r2SCAN predicts that BaIn₂Zn₂ in I4/mmm, no. 139 has an electric field gradient (EFG) Vzz at barium nuclei of 4.13 ×10²¹ V/m², a Ba-site field-gradient asymmetry parameter of 0.00, an abs(CQ) for Ba of 23.5 MHz, a highest NQR transition frequency for Ba of 11.8 MHz, an electric field gradient (EFG) Vzz at zinc nuclei of -1.57 ×10²¹ V/m² and a Zn-site field-gradient asymmetry parameter of 0.00.
r2SCAN predicts that AsPtTm in P6₃/mmc, no. 194 has an electric field gradient (EFG) Vzz at arsenic nuclei of -8.87 ×10²¹ V/m², an As-site field-gradient asymmetry parameter of 0.00, an abs(CQ) for As of 66.7 MHz and a highest NQR transition frequency for As of 33.4 MHz.
r2SCAN predicts that AlCaGaZn₂ in I-4m2, no. 119 has an electric field gradient (EFG) Vzz at calcium nuclei of 1.37 ×10²¹ V/m², a Ca-site field-gradient asymmetry parameter of 0.00, an abs(CQ) for Ca of 1.35 MHz, a highest NQR transition frequency for Ca of 0.290 MHz, an electric field gradient (EFG) Vzz at zinc nuclei of -3.10 ×10²¹ V/m² and a Zn-site field-gradient asymmetry parameter of 0.27.
r2SCAN gives CGa₂NiTi₃ in Fd-3m, no. 227 an electric field gradient (EFG) Vzz at titanium nuclei of -6.01 ×10²¹ V/m², a Ti-site field-gradient asymmetry parameter of 0.32, an abs(CQ) for Ti of 35.9 MHz, a highest NQR transition frequency for Ti of 7.61 MHz, an electric field gradient (EFG) Vzz at nickel nuclei of -1.62 ×10²¹ V/m² and a Ni-site field-gradient asymmetry parameter of 0.00.